| Compound | Functional | Remark | Inverse interfacial capacitance density including ionic relaxation [m²/F] | EOT increase with ions allowed to relax [Å] |
|---|---|---|---|---|
| LaLuO3(100) (Pnma) on top of WN(10-12) (P-6m2) | r2SCAN+rVV10 | an idealized interface; this method failed its lab check | -0.7 | -0.3 |